DFT results

Q: What does r2SCAN shifted to the HSE06 gap give for Ba4PuN5 (space group I4)?
A: The calculated onset–gap separation (E_onset − E_gap) is 0.27 eV, the absorption threshold for vertical transitions at α = 10 μm⁻¹ is 2.32 eV, the absorption coefficient at 589 nm from direct transitions is 2.8 per μm and the ideal solar cell efficiency η (thickness L = 0.5 μm, direct absorption) is 20.4 %.

Q: What does r²SCAN give for tetragonal strontium zinc aluminum silicide (Sr2ZnAl4Si3) (space group No. 115)?
A: The V/N is 21 Å^3/atom.

Task: estimate the r²SCAN result for orthorhombic LaAsS (space group No. 62).
Answer: C11 137 GPa, C12 35.7 GPa, C13 41.9 GPa, C22 155 GPa, C23 52.1 GPa and C33 134 GPa

Q: What does r²SCAN give for Ni4Ga3Ge4 (space group R3m)?
A: The theoretical density is 7.68 g/cm³, the cohesive energy is 4.12 eV atom⁻¹ and the total density of states (TDOS) at E_F is 0.301 per eV per atom.

Q: What does r2SCAN+rVV10 give for rhombohedral lanthanum cobalt germanide (La2CoGe) (space group No. 160)?
A: The formation energy from the elements is -0.4 eV atom⁻¹.

Q: What does r2SCAN+rVV10 give for Rb5PtAs2 (space group P63/mmc)?
A: The plasma frequency is 0.55 eV, the rms Fermi velocity ⟨v_F²⟩^(1/2) is 1.42 ×10⁵ m/s, the product of resistivity and mean free path is 239 ×10⁻¹⁶ Ω m², the minimum unscreened plasma frequency is 0.23 eV, the Drude plasma energy (maximum over directions) is 0.66 eV and the product of resistivity and electron mean free path along the most favourable axis is 170 ×10⁻¹⁶ Ω m².

Q: What does r2SCAN+rVV10 give for K2CuNbS4 (space group Fddd)?
A: The hole effective mass along the a axis is 1.1 m₀, the hole effective mass along [010] is 4.0 m₀ and the c-axis hole effective mass is 28 m₀.

Task: estimate the r²SCAN result for La2Pd4Sb3P (space group P-4m2).
Answer: mean La Bader volume 22.9 Å3, mean Pd Bader volume 20.3 Å3, mean Sb Bader volume 23.8 Å3 and mean P Bader volume 20.0 Å3

Q: What does HSE06 + SOC give for electrons in MgCrO4 (space group Cmcm)?
A: The thermoelectric power (TEP) at 600 K with doping of 1e+18 per cubic centimetre is -763 μV K⁻¹, the thermoelectric power (TEP) at 600 K with doping of 1e+19 per cubic centimetre is -565 μV K⁻¹, the thermoelectric power (TEP) at 600 K with doping of 1e+20 per cubic centimetre is -369 μV K⁻¹ and the thermoelectric power (TEP) at 600 K with doping of 1e+21 per cubic centimetre is -188 μV K⁻¹.

Task: estimate the r²SCAN result for tetragonal lanthanum palladium arsenide (LaPd7As2) (space group No. 139).
Answer: unscreened intraband plasma energy 3.83 eV, lowest unscreened intraband plasma energy over electric-field directions 3.07 eV, energy of the lowest plasmon mode 11.92 eV, solar absorptance of an opaque sample 48 %, luminous transmittance T_lum for a 10 nm thin film 25 % and hyperbolic bandwidth 0.00 eV

Q: What does r²SCAN give for orthorhombic lanthanum cerium silicide (LaCeSi3) (space group No. 63)?
A: The electric field gradient V_zz at La is -1.73 ×10²¹ V/m², the lanthanum electric field gradient (EFG) asymmetry parameter is 0.40, the magnitude of the La quadrupole coupling constant is 8.63 MHz and the highest zero-field quadrupole resonance frequency of the La nuclei is 1.82 MHz.

Q: What does r2SCAN+rVV10 give for the cubic Ca(110)/rhombohedral CaGa2As2(11-20) interface, fit 3 (remark: this method failed a lab check: work of separation)?
A: The interfacial work of separation is 1.78 J/m².

Q: What does r2SCAN+rVV10 give for monoclinic PtP2S6 (space group No. 5) (T/K = 600)?
A: The κ_ph is 5.2 W/(m K), the lattice thermal conductivity without isotope scattering is 5.2 W/(m K), the lattice thermal conductivity κ_L for 100 nm grains is 3.1 W/(m K), the phonon thermal diffusivity is 2.7 mm²/s, the C_V per unit volume is 1.90 MJ/(m³ K) and the mode-heat-capacity-weighted average anharmonic linewidth as a percentage of frequency is 1.6.

Task: estimate the HSE result for W2Se3S (space group P-6m2).
Answer: calculated minimum direct band gap 1.04 eV, calculated band-gap energy (incl. SOC) 0.78 eV and calculated smallest direct gap including spin–orbit coupling (SOC) 0.78 eV

Task: estimate the HISS result for cubic Mo6RuCo intermetallic (space group No. 200) (remark: doubtful).
Answer: V/N 15 Å^3/atom

Task: estimate the MACE-MPA-0 (machine-learned potential) result for monoclinic ordered Rb0.5Li0.5O3 (space group No. 12) (remark: doubtful: it relaxed to a cell whose proportions differ from the given one's by over 8%).
Answer: formation energy from the elements -0.8 eV atom⁻¹

Q: What does LAK give for orthorhombic yttrium bismuth telluride (Y4BiTe3) (space group No. 65) (remark: doubtful: it includes the strain energy of another functional's geometry)?
A: The formation energy from the elements is -1.2 eV atom⁻¹.

Task: estimate the r²SCAN result for BaSrAl4O8 (space group Imm2) (at 600 K).
Answer: wavenumber below which vibrational modes carry 50% of the heat current 70 1/cm and wavenumber below which vibrational modes carry 90% of the heat current 516 1/cm

Q: What does r2SCAN+rVV10 give for monoclinic As2SeS2 (space group No. 14) (T/K = 300)?
A: The κ_L along a is 0.84 W/(m K), the κ_L along b is 1.3 W/(m K) and the κ_ph ∥ c is 2.3 W/(m K).

Task: estimate the r²SCAN result for tetragonal PtAg6Au intermetallic (space group No. 123).
Answer: intensity reflection coefficient at 450 nm 55 %, intensity reflection coefficient at 550 nm 66 %, intensity reflection coefficient at 633 nm 75 % and intensity reflection coefficient at 650 nm 77 %

Task: estimate the rev-vdW-DF2 result for cubic iridium germanide (IrGe2) (space group No. 225).
Answer: V/N 18 Å^3/atom

Task: estimate the r2SCAN+rVV10 result for monoclinic PoBr (space group No. 12).
Answer: energy above hull (E_hull) 18 meV per atom, cohesive energy 2.29 eV atom⁻¹, theoretical density 6.94 g/cm³ and E_form (SOC) -0.304 eV atom⁻¹

Task: estimate the r2SCAN+rVV10 shifted to the HSE06 gap result for La4Se5S (space group Immm).
Answer: refractive index extrapolated to infinite wavelength 2.52, high-frequency dielectric constant ε_∞ 6.36, real refractive index (589 nm) 2.76, birefringence Δn at long wavelengths 0.041, double refraction for 589 nm light 0.086 and absorption threshold for vertical transitions at α = 1 μm⁻¹ 2.28 eV

Q: What does r2SCAN+rVV10 give for orthorhombic tin telluride (SnTe3) (space group No. 63)?
A: The DOS within ~0.2 eV of E_F is 0.526 states/eV per atom, the Hill shear modulus is 10.68 GPa, the VRH Young's modulus is 29.36 GPa, the total energy with respect to the P4/nmm structure is 16.06 meV per atom and the Poisson's ratio from the Hill-averaged bulk and shear moduli is 0.375.

Task: estimate the r²SCAN result for tetragonal IrCu2Ag intermetallic (space group No. 129).
Answer: V/N 14 Å^3/atom

Q: What does r2SCAN+U give for trigonal sodium chromium chloride (Na3CrCl6) (space group No. 163)?
A: The V/N is 24 Å^3/atom.

Q: What does r²SCAN give for BaBiTaO6 (space group P-31c)?
A: The conduction-band density-of-states effective mass is 0.96 m₀, the N_C (300 K) is 2.4e+19 cm^-3, the gap to the next-higher conduction band is 0.00 eV, the effective mass of a hole (m*_h) is 9.9 m₀, the hole density-of-states effective mass is 15 m₀ and the effective density of states in the valence band at 300 K is 1.5e+21 cm^-3.

Q: What does r²SCAN give for NiAlH6 (space group R-3) (remark: without LO-TO splitting)?
A: The maximum zone-center phonon frequency (no LO-TO splitting) is 2016 1/cm.

Q: What does HSE give for a neutral Cu-on-Pd antisite in Sc4PdCu2Ga (space group R-3m) (32-atom cell, from the pure elements) (remark: doubtful: it includes the strain energy of another functional's geometry)?
A: The formation energy E_f is 1.6 eV.

Q: What does SG4 give for a (0 0 1)-oriented surface of tetragonal WRh2 intermetallic (space group No. 141) (slab thickness = 22.9 Å)?
A: The DOS within ~0.2 eV of E_F is 0.779 states/eV per atom.

Task: estimate the HSE06 + SOC result for holes in monoclinic scandium sesquitelluride (space group No. 12).
Answer: peak thermoelectric power factor per relaxation time at 300 K 3.6 ×10¹⁰ W/(m K² s), peak thermoelectric power factor per relaxation time at 600 K 9.8 ×10¹⁰ W/(m K² s) and peak thermoelectric power factor per relaxation time at 900 K 17 ×10¹⁰ W/(m K² s)

Q: What does r²SCAN give for K5La4Si4O16F (space group I-4)?
A: The K/μ is 2.30, the longitudinal speed of sound is 5.77 km s⁻¹, the transverse acoustic velocity is 3.03 km s⁻¹, the mean acoustic wave velocity is 3.39 km s⁻¹, the Debye temperature T_D is 414 K and the minimum lattice thermal conductivity is 1.1 W/(m K).